DFT results

Task: estimate the r²SCAN result for Cl on O's site next to Si on Al's site in alpha-Al2O3 (space group R-3c) (remark: Cl_O–Si_Al(-2) has rearranged away from the named sites; the host may rearrange around Cl_O–Si_Al(-2)).
Answer: E(−/2−) - E_VBM 6.92 eV

Q: What does HSE06 give for the point defect S_Hg in Ag₂HgSiS₄ (space group I4̄2m)?
A: The E(0/2−) - E_VBM is 1.28 eV and the E_CBM - E(0/2−) is 0.25 eV.

Task: estimate the HSE06 result for interstitial O in Cd3(AsO4)2 (space group P21/c).
Answer: E(2+/+) - E_VBM 0.52 eV, E_CBM - E(2+/+) 2.99 eV, E(+/0) - E_VBM 1.06 eV, E_CBM - E(+/0) 2.44 eV, E(0/2−) - E_VBM 2.44 eV and E_CBM - E(0/2−) 1.07 eV

Q: What does r2SCAN+rVV10 with HSE06 band edges give for the point defect V_H in C₁₀H₁₈N₂O₈Zn (space group P2₁/c) (Wyckoff position 4e at (0.16, 0.24, 0.94))?
A: The E(+/0) - E_VBM is 0.59 eV, the E_CBM - E(+/0) is 4.01 eV, the E(0/−) - E_VBM is 3.14 eV and the E_CBM - E(0/−) is 1.46 eV.

Q: What does HSE06 give for the point defect F_S in La₃CuO₂S₃ (space group Pnma) (on the 4c site with fractional coordinates (0.09, 0.25, 0.43))?
A: The E(+/0) - E_VBM is 1.80 eV and the E_CBM - E(+/0) is 0.03 eV.

Q: What does HSE06 give for the (Fe_Ga + Fᵢ) complex in wurtzite GaN (remark: Fe_Ga–F_i can rearrange into a lower defect)?
A: The E(0/−) - E_VBM is 0.93 eV and the E_CBM - E(0/−) is 2.27 eV.

Q: What does r2SCAN with HSE06 band edges give for the point defect V_Ca in Ca₄NiO₆ (space group R3̄c) (on the 6a site, fractional coordinates 0, 0, 0.25) (remark: further charges may be stable)?
A: The E(0/−) - E_VBM is 0.95 eV, the E_CBM - E(0/−) is 2.09 eV, the E(−/2−) - E_VBM is 1.35 eV and the E_CBM - E(−/2−) is 1.69 eV.

Task: estimate the r²SCAN result for the (N_O + Fᵢ) complex in monoclinic HfO₂ (space group P2₁/c) (remark: N_O–F_i(+2) can rearrange into a lower defect; the host may rearrange around N_O–F_i(+2); N_O–F_i(0) can rearrange into a lower defect; N_O–F_i can rearrange into a lower defect).
Answer: E(2+/0) - E_VBM 1.00 eV

Q: What does HSE06 give for the point defect Al_Si in hexagonal WSi₂?
A: The E(0/−) - E_VBM is 0.00 eV and the E_CBM - E(0/−) is 0.44 eV.

Task: estimate the HSE06 result for the point defect F_Se in HgBeSe₂ (space group Pna2₁) (on the 4a site, fractional coordinates 0.05, 0.6, 0.67).
Answer: E(+/−) - E_VBM 1.38 eV and E_CBM - E(+/−) 0.54 eV

Q: What does r²SCAN give for the (Mg_Ga + V_Ga) complex in zinc-blende GaP (space group F4̄3m) (remark: Mg_Ga–v_Ga(0) can rearrange into a lower defect; Mg_Ga–v_Ga(-1) can rearrange into a lower defect; Mg_Ga–v_Ga can rearrange into a lower defect)?
A: The E(0/−) - E_VBM is 0.24 eV.

Q: What does DD-RSH-CAM give for Li on Mg's site in Ba2MgSi2O7 (space group C2/c) (remark: further charges may be stable)?
A: The E(0/−) - E_VBM is 2.61 eV and the E_CBM - E(0/−) is 5.85 eV.

Q: What does r2SCAN+rVV10 with HSE06 band edges give for the point defect Hᵢ in K₃Al₂As₃ (space group P2₁/m)?
A: The E(+/−) - E_VBM is 1.01 eV and the E_CBM - E(+/−) is 1.08 eV.

Task: estimate the HSE06 result for B on Al's site next to interstitial N in wurtzite AlN (space group P63mc).
Answer: E(3+/2+) - E_VBM 0.38 eV, E_CBM - E(3+/2+) 5.22 eV, E(2+/+) - E_VBM 1.27 eV, E_CBM - E(2+/+) 4.33 eV, E(+/0) - E_VBM 1.63 eV and E_CBM - E(+/0) 3.97 eV

Task: estimate the HSE06 result for the point defect Ti_Zn in zinc-blende ZnTe.
Answer: E(+/0) - E_VBM 0.67 eV and E_CBM - E(+/0) 1.65 eV

Task: estimate the HSE06 result for the point defect Hᵢ in LiCuCO₃ (space group P2₁/c).
Answer: E(+/0) - E_VBM 0.20 eV, E_CBM - E(+/0) 3.37 eV, E(0/−) - E_VBM 1.60 eV and E_CBM - E(0/−) 1.96 eV

Task: estimate the r2SCAN with HSE06 band edges result for the point defect S_F in fluorite CaF₂ (remark: further charges may be stable).
Answer: E(0/−) - E_VBM 4.83 eV and E_CBM - E(0/−) 4.62 eV

Task: estimate the HSE06 result for the point defect Li_Cd in Cd₃Se₂S (space group Cc) (on the 4a site, fractional coordinates 0, 0.08, 0).
Answer: E(+/0) - E_VBM 0.06 eV, E_CBM - E(+/0) 1.63 eV, E(0/−) - E_VBM 0.08 eV and E_CBM - E(0/−) 1.61 eV

Q: What does PBE0 give for P on Si's site next to a vacancy of Hf in HfSiO4 (space group I41/amd) (remark: P_Si–v_Hf can rearrange into a lower defect)?
A: The E(−/3−) - E_VBM is 2.28 eV.

Task: estimate the HSE06 result for the point defect Gd_Ag in AgIn₃P₂Se₂ (space group P4̄m2) (remark: further charges may be stable; 4f levels left out).
Answer: E(2+/+) - E_VBM 0.90 eV, E_CBM - E(2+/+) 0.04 eV, E(+/0) - E_VBM 0.93 eV and E_CBM - E(+/0) 0.01 eV

Task: estimate the r2SCAN with HSE06 band edges result for the point defect N_O in V₂WO₈ (space group Cm) (on the 2a site, fractional coordinates 0.9, 0, 0.11).
Answer: E(0/−) - E_VBM 1.74 eV and E_CBM - E(0/−) 0.92 eV

Q: What does DD-RSH-CAM give for the point defect Mg_Y in beta-Y(BH₄)₃?
A: The E(+/−) - E_VBM is 4.75 eV and the E_CBM - E(+/−) is 3.41 eV.

Q: What does r2SCAN+rVV10 with HSE06 band edges give for the point defect V_Se in La₄N₂Se₃ (space group C2/c) (Wyckoff position 4e at (0, 0.4, 0.25)) (remark: further charges may be stable)?
A: The E(2+/+) - E_VBM is 1.61 eV, the E_CBM - E(2+/+) is 0.77 eV, the E(+/0) - E_VBM is 2.34 eV and the E_CBM - E(+/0) is 0.05 eV.

Task: estimate the r2SCAN+rVV10 with HSE06 band edges result for the point defect F_S in ordered Hg₀.₅Cd₀.₅S (space group Pna2₁) (on the 4a site, fractional coordinates 0.08, 0.62, 0.63) (remark: further charges may be stable).
Answer: E(+/−) - E_VBM 1.27 eV and E_CBM - E(+/−) 0.05 eV